{"compound": "KCoO2", "space_group": "P4/nmm", "method": "r²SCAN+U", "largest local spin moment inside an integration sphere [μB]": 2.68}
{"compound": "tetragonal Zr-Ti-In compound ZrTi2In", "space_group": "No. 123", "method": "r2SCAN meta-GGA", "largest local spin moment inside an integration sphere [μB]": 1.14, "energy change from the most favourable altermagnetic order to the most favourable competing order [meV per magnetic atom]": -55}